Computed values

- V3CSb [Cmcm]: r²SCAN unit-cell volume (20 atoms) 274.6 Å³
- AlGa3O6 [R3]: r²SCAN unit-cell volume (hexagonal axes) 281.8 Å³, number of atoms in the cell 30
- MgGeSi2N4 [I-4]: optB86b-vdW unit-cell volume 184.3 Å³, number of atoms in the cell 16
- Sm2TlH2 [I4/mmm]: r²SCAN unit-cell volume 188.2 Å³, number of formula units Z 2, volume per atom 18.82 Å³
- Mg3Ag2Te4 [P-43m]: PBE+D3(BJ) unit-cell volume (Z = 1) 277.7 Å³, volume per atom 30.85 Å³
- HfHgSe2 [R-3m]: optB88-vdW unit-cell volume (hexagonal axes) 364.9 Å³, number of atoms in the cell 12
- AgRuOS [R3m]: GGA-PBE unit-cell volume (hexagonal axes) 174.8 Å³, number of atoms in the cell 12
- ZrIr [Pm-3m]: vdW-DF2 unit-cell volume (Z = 1) 38.74 Å³